r2SCAN+rVV10 run on C13H13N4O7P (space group P-1) finished: EFG tensor eigenvalue V_zz for P = -5.35 ×10²¹ V/m², quadrupole asymmetry parameter for phosphorus = 0.20
r2SCAN run on Ca2TiPd3As4 (space group P-4m2) finished: EFG tensor eigenvalue V_zz for Ca = 0.74 ×10²¹ V/m², quadrupole asymmetry parameter for calcium = 0.22, magnitude of C_Q(Ca) = 0.726 MHz, highest Ca NQR frequency = 0.155 MHz, EFG tensor eigenvalue V_zz for Ti = 1.64 ×10²¹ V/m², quadrupole asymmetry parameter for titanium = 0.00
r2SCAN run on ZnIr9Zr2 (space group P4/mmm) finished: EFG tensor eigenvalue V_zz for Zr = -0.80 ×10²¹ V/m², quadrupole asymmetry parameter for zirconium = 0.00, magnitude of C_Q(Zr) = 3.42 MHz, highest Zr NQR frequency = 1.03 MHz, EFG tensor eigenvalue V_zz for Zn = 0.88 ×10²¹ V/m², quadrupole asymmetry parameter for zinc = 0.00
r2SCAN+rVV10 run on InMnLaS3 (space group P21/m) finished: EFG tensor eigenvalue V_zz for La = -6.63 ×10²¹ V/m², quadrupole asymmetry parameter for lanthanum = 0.21, magnitude of C_Q(La) = 33.0 MHz, highest La NQR frequency = 7.05 MHz, EFG tensor eigenvalue V_zz for Mn = 4.31 ×10²¹ V/m², quadrupole asymmetry parameter for manganese = 0.77
r2SCAN run on Y2TeO6 (space group P21/c) finished: EFG tensor eigenvalue V_zz for Y = 9.88 ×10²¹ V/m², quadrupole asymmetry parameter for yttrium = 0.57, EFG tensor eigenvalue V_zz for Te = 6.84 ×10²¹ V/m², quadrupole asymmetry parameter for tellurium = 0.25
r2SCAN run on AlNa3As2 (space group Ibam) finished: EFG tensor eigenvalue V_zz for Al = -0.23 ×10²¹ V/m², quadrupole asymmetry parameter for aluminum = 0.98, magnitude of C_Q(Al) = 0.830 MHz, highest Al NQR frequency = 0.220 MHz, EFG tensor eigenvalue V_zz for As = -8.07 ×10²¹ V/m², quadrupole asymmetry parameter for arsenic = 0.18
r2SCAN run on ZnPdRhTi (space group I-4m2) finished: EFG tensor eigenvalue V_zz for Pd = 3.70 ×10²¹ V/m², quadrupole asymmetry parameter for palladium = 0.00, magnitude of C_Q(Pd) = 59.1 MHz, highest Pd NQR frequency = 17.7 MHz, EFG tensor eigenvalue V_zz for Zn = -1.41 ×10²¹ V/m², quadrupole asymmetry parameter for zinc = 0.00
r2SCAN run on Ru2Ag2O7 (space group C2/m) finished: EFG tensor eigenvalue V_zz for Ag = -2.77 ×10²¹ V/m², quadrupole asymmetry parameter for silver = 0.32, EFG tensor eigenvalue V_zz for Ru = -10.5 ×10²¹ V/m², quadrupole asymmetry parameter for ruthenium = 0.20, magnitude of C_Q(Ru) = 116 MHz, highest Ru NQR frequency = 34.7 MHz
r2SCAN run on AuMn4SiC2 (space group P-6m2) finished: EFG tensor eigenvalue V_zz for Si = -6.20 ×10²¹ V/m², quadrupole asymmetry parameter for silicon = 0.00, EFG tensor eigenvalue V_zz for C = 0.36 ×10²¹ V/m², quadrupole asymmetry parameter for carbon = 0.00
r2SCAN run on CoTi3C (space group Cmcm) finished: EFG tensor eigenvalue V_zz for Co = -5.55 ×10²¹ V/m², quadrupole asymmetry parameter for cobalt = 0.61, magnitude of C_Q(Co) = 56.4 MHz, highest Co NQR frequency = 11.6 MHz, EFG tensor eigenvalue V_zz for C = 0.37 ×10²¹ V/m², quadrupole asymmetry parameter for carbon = 0.56
r2SCAN run on ZnCr2Se2S2 (space group F-43m) finished: EFG tensor eigenvalue V_zz for Cr = 0.35 ×10²¹ V/m², quadrupole asymmetry parameter for chromium = 0.54, magnitude of C_Q(Cr) = 1.28 MHz, highest Cr NQR frequency = 0.672 MHz, EFG tensor eigenvalue V_zz for Se = 5.17 ×10²¹ V/m², quadrupole asymmetry parameter for selenium = 0.06
r2SCAN run on pyrochlore Sn2Bi2O7 finished: EFG tensor eigenvalue V_zz for Bi = -25.8 ×10²¹ V/m², quadrupole asymmetry parameter for bismuth = 0.00, magnitude of C_Q(Bi) = 263 MHz, highest Bi NQR frequency = 43.9 MHz, EFG tensor eigenvalue V_zz for Sn = 6.92 ×10²¹ V/m², quadrupole asymmetry parameter for tin = 0.00
r2SCAN run on Ba2SrB2O6 (space group C2/m) finished: EFG tensor eigenvalue V_zz for Ba = 11.0 ×10²¹ V/m², quadrupole asymmetry parameter for barium = 0.16, magnitude of C_Q(Ba) = 62.9 MHz, highest Ba NQR frequency = 31.6 MHz, EFG tensor eigenvalue V_zz for Sr = -6.42 ×10²¹ V/m², quadrupole asymmetry parameter for strontium = 0.45
r2SCAN+rVV10 run on C8H9NO (space group P-1) finished: EFG tensor eigenvalue V_zz for O = -14.0 ×10²¹ V/m², quadrupole asymmetry parameter for oxygen = 0.36, magnitude of C_Q(O) = 8.66 MHz, highest O NQR frequency = 2.54 MHz, EFG tensor eigenvalue V_zz for N = -5.78 ×10²¹ V/m², quadrupole asymmetry parameter for nitrogen = 0.51
r2SCAN run on Y12Ni6Pd (space group Im-3) finished: EFG tensor eigenvalue V_zz for Pd = 0.00 ×10²¹ V/m²
r2SCAN run on HfV4Mn5 (space group P4/mmm) finished: EFG tensor eigenvalue V_zz for Hf = -13.8 ×10²¹ V/m², quadrupole asymmetry parameter for hafnium = 0.00, magnitude of C_Q(Hf) = 1124 MHz, highest Hf NQR frequency = 241 MHz
r2SCAN run on GaCuPtPd (space group Pmmm) finished: EFG tensor eigenvalue V_zz for Pd = -8.43 ×10²¹ V/m², quadrupole asymmetry parameter for palladium = 0.56, magnitude of C_Q(Pd) = 134 MHz, highest Pd NQR frequency = 38.2 MHz, EFG tensor eigenvalue V_zz for Cu = -3.41 ×10²¹ V/m², quadrupole asymmetry parameter for copper = 0.22
r2SCAN+U run on K2Mn2S3O12 (space group P213) finished: EFG tensor eigenvalue V_zz for S = -0.44 ×10²¹ V/m², quadrupole asymmetry parameter for sulfur = 1, magnitude of C_Q(S) = 0.731 MHz, highest S NQR frequency = 0.422 MHz
r2SCAN+rVV10 run on La2ONAt (space group C2/m) finished: EFG tensor eigenvalue V_zz for O = 1.20 ×10²¹ V/m², quadrupole asymmetry parameter for oxygen = 0.41, magnitude of C_Q(O) = 0.740 MHz, highest O NQR frequency = 0.215 MHz, EFG tensor eigenvalue V_zz for N = -0.60 ×10²¹ V/m², quadrupole asymmetry parameter for nitrogen = 0.14
r2SCAN run on Ru5NiY6 (space group Cmmm) finished: EFG tensor eigenvalue V_zz for Ni = 0.63 ×10²¹ V/m², quadrupole asymmetry parameter for nickel = 0.49, magnitude of C_Q(Ni) = 2.46 MHz, highest Ni NQR frequency = 1.28 MHz
r2SCAN run on ZrCo (space group Pnma) finished: EFG tensor eigenvalue V_zz for Zr = 5.47 ×10²¹ V/m², quadrupole asymmetry parameter for zirconium = 0.02, magnitude of C_Q(Zr) = 23.3 MHz, highest Zr NQR frequency = 6.99 MHz, EFG tensor eigenvalue V_zz for Co = -3.54 ×10²¹ V/m², quadrupole asymmetry parameter for cobalt = 0.55
r2SCAN run on InZn5Sc6 (space group Immm) finished: EFG tensor eigenvalue V_zz for In = -1.06 ×10²¹ V/m², quadrupole asymmetry parameter for indium = 0.33, magnitude of C_Q(In) = 19.8 MHz, highest In NQR frequency = 3.27 MHz
r2SCAN run on Zn3Au2Ca (space group P6/mmm) finished: EFG tensor eigenvalue V_zz for Ca = 3.15 ×10²¹ V/m², quadrupole asymmetry parameter for calcium = 0.00, magnitude of C_Q(Ca) = 3.11 MHz, highest Ca NQR frequency = 0.667 MHz, EFG tensor eigenvalue V_zz for Zn = 6.34 ×10²¹ V/m², quadrupole asymmetry parameter for zinc = 0.55
r2SCAN run on Bi2AuPd (space group P-3m1) finished: EFG tensor eigenvalue V_zz for Pd = -4.47 ×10²¹ V/m², quadrupole asymmetry parameter for palladium = 0.00, magnitude of C_Q(Pd) = 71.4 MHz, highest Pd NQR frequency = 21.4 MHz, quadrupole asymmetry parameter for bismuth = 0.00